DFT results

- Rb3AgF7 in P4/mbm: DFT (r2SCAN) E$_{hull}$ 12 meV per atom, cohesive energy of the solid 3.19 eV per atom, ρ 4.17 g/cm^3
- stibnite Sb$_{2}$S$_{3}$ in Pnma, orthorhombic: r2SCAN+rVV10 E$_{hull}$ 0.0 meV per atom, cohesive energy of the solid 3.28 eV per atom, ρ 4.57 g/cm^3, heat of formation with spin-orbit effects included -0.309 eV per atom [experiment: cohesive energy = 3.12 eV per atom (heats of formation), density = 4.63 g/cm³ (stibnite, specific gravity of mineral), formation enthalpy = -36 kcal/mol (298 K)]
- Y3InTe6 in Cmc21: r2SCAN+rVV10 E$_{hull}$ 50 meV per atom, cohesive energy of the solid 4.39 eV per atom, ρ 5.78 g/cm^3, heat of formation with spin-orbit effects included -1.311 eV per atom
- triclinic C$_{3}$H$_{19}$NNa$_{2}$O$_{12}$P$_{2}$ in P-1, triclinic: r2SCAN+rVV10 E$_{hull}$ 73 meV per atom, cohesive energy of the solid 4.11 eV per atom, ρ 1.92 g/cm^3
- CuMnScSe3 in P21/m: DFT (r2SCAN) E$_{hull}$ 81 meV per atom, cohesive energy of the solid 4.22 eV per atom, ρ 5.50 g/cm^3
- Li2Ca2US6 in No. 12: DFT (r2SCAN) E$_{hull}$ 64 meV per atom, cohesive energy of the solid 4.55 eV per atom, ρ 3.44 g/cm^3, heat of formation with spin-orbit effects included -1.796 eV per atom
- rhombohedral BaCa$_{6}$O(PO$_{4}$)$_{4}$ in R-3m, rhombohedral: DFT (r2SCAN) E$_{hull}$ 0.0 meV per atom, cohesive energy of the solid 5.90 eV per atom, ρ 3.53 g/cm^3
- triclinic C$_{12}$H$_{7}$FO$_{3}$ in P-1, triclinic: r2SCAN+rVV10 E$_{hull}$ 268 meV per atom, cohesive energy of the solid 5.45 eV per atom, ρ 1.69 g/cm^3
- monoclinic strontium magnesium bromide (SrMgBr$_{4}$) in P2/m, monoclinic: r2SCAN+rVV10 E$_{hull}$ 76 meV per atom, cohesive energy of the solid 3.61 eV per atom, ρ 3.80 g/cm^3
- rhombohedral Ni$_{2}$ScSbO$_{6}$ in R3, rhombohedral: r2SCAN+U E$_{hull}$ 0.0 meV per atom, ρ 5.81 g/cm^3, heat of formation with spin-orbit effects included -2.085 eV per atom
- Li6Sr3Ta2O11 in Pmma: DFT (r2SCAN) E$_{hull}$ 0.0 meV per atom, cohesive energy of the solid 5.63 eV per atom, ρ 5.47 g/cm^3, heat of formation with spin-orbit effects included -2.813 eV per atom
- orthorhombic sodium plutonium oxide (NaPuO$_{3}$) in Pnma, orthorhombic: r2SCAN+U E$_{hull}$ 70 meV per atom, ρ 7.63 g/cm^3
- triclinic C$_{10}$H$_{15}$CuN$_{3}$O$_{4}$ in P-1, triclinic: r2SCAN+rVV10 E$_{hull}$ 162 meV per atom, cohesive energy of the solid 4.65 eV per atom, ρ 1.72 g/cm^3
- hexagonal cesium arsenide (CsAs) in P-62m, hexagonal: r2SCAN+rVV10 E$_{hull}$ 24 meV per atom, cohesive energy of the solid 2.52 eV per atom, ρ 4.65 g/cm^3
- monoclinic (H$_{3}$O)Br·H$_{2}$O in P2$_{1}$/c, monoclinic: r2SCAN+rVV10 E$_{hull}$ 3 meV per atom, cohesive energy of the solid 3.29 eV per atom, ρ 2.29 g/cm^3 [experiment: density = 2.11 g/cm³ (solid, 258 K)]
- rhombohedral potassium actinium neptunium sulfide (K$_{4}$Ac$_{3}$NpS$_{8}$) in R-3m, rhombohedral: r2SCAN+rVV10 E$_{hull}$ 8 meV per atom, cohesive energy of the solid 4.92 eV per atom, ρ 4.64 g/cm^3, heat of formation with spin-orbit effects included -2.103 eV per atom
- ZnBeSe2 in Cm: DFT (r2SCAN) E$_{hull}$ 19 meV per atom, cohesive energy of the solid 3.46 eV per atom, ρ 4.87 g/cm^3
- monoclinic potassium sodium lanthanum bromide (K$_{2}$NaLaBr$_{6}$) in P2$_{1}$/c, monoclinic: r2SCAN+rVV10 E$_{hull}$ 43 meV per atom, cohesive energy of the solid 3.67 eV per atom, ρ 3.56 g/cm^3
- rhombohedral cesium strontium fluoride (Cs$_{4}$SrF$_{6}$) in R-3c, rhombohedral: DFT (r2SCAN) E$_{hull}$ 27 meV per atom, cohesive energy of the solid 4.10 eV per atom, ρ 4.49 g/cm^3
- triclinic C$_{4}$H$_{18}$N$_{2}$O$_{9}$P$_{2}$ in P-1, triclinic: r2SCAN+rVV10 E$_{hull}$ 83 meV per atom, cohesive energy of the solid 4.23 eV per atom, ρ 1.73 g/cm^3
- trigonal silver platinum sulfide (AgPt$_{2}$S$_{3}$) in P-3m1, trigonal: DFT (r2SCAN) E$_{hull}$ 0.0 meV per atom, cohesive energy of the solid 4.27 eV per atom, ρ 8.78 g/cm^3, heat of formation with spin-orbit effects included -0.407 eV per atom
- rhombohedral HfNb$_{3}$(PO$_{4}$)$_{6}$ in R3, rhombohedral: DFT (r2SCAN) E$_{hull}$ 0.0 meV per atom, cohesive energy of the solid 6.06 eV per atom, ρ 3.45 g/cm^3, heat of formation with spin-orbit effects included -2.706 eV per atom
- LiTlY2S4 in Cmcm: DFT (r2SCAN) E$_{hull}$ 26 meV per atom, cohesive energy of the solid 4.87 eV per atom, ρ 4.56 g/cm^3, heat of formation with spin-orbit effects included -1.881 eV per atom
- monoclinic KAuH$_{2}$F$_{8}$ in C2/m, monoclinic: DFT (r2SCAN) E$_{hull}$ 29 meV per atom, cohesive energy of the solid 2.98 eV per atom, ρ 3.74 g/cm^3, heat of formation with spin-orbit effects included -1.674 eV per atom